Simulation summary

Q: What does LDA give for PbCdSe2 (Cm)?
A: The volume of the unit cell (Z = 6) is 597.4 Å³ and the volume per atom is 24.89 Å³.

Task: estimate the OFR2 result for WMnFeAl (F-43m).
Answer: volume of the unit cell 195.3 Å³, number of formula units Z 4 and volume per atom 12.21 Å³

Task: estimate the PBEsol result for O3-NaCoO2.
Answer: volume of the unit cell (hexagonal axes, 12 atoms) 111.3 Å³ and volume per atom 9.275 Å³

Task: estimate the r2SCAN result for Ba2LaSi2O2N2F5 (I-4).
Answer: volume of the unit cell (Z = 4) 831.0 Å³ and volume per atom 14.84 Å³

Q: What does PET-OMat-S+D3(BJ) (machine-learned potential) give for CuPt-ordered Ga2PAs (R3m)?
A: The volume of the unit cell (hexagonal axes) is 258.3 Å³ and the number of atoms in the cell is 12.

Q: What does CAM-B3LYP give for Cd3Be2SeTe4 (I-4m2)?
A: The volume of the unit cell (Z = 2) is 572.2 Å³.

Task: estimate the r2SCAN+rVV10 result for Ta8InTe (P4/nmm).
Answer: volume of the unit cell (Z = 2) 397.2 Å³

Task: estimate the r2SCAN+rVV10 result for Na2PaU2S6 (C2/m).
Answer: volume of the unit cell 556.8 Å³ and number of atoms in the cell 22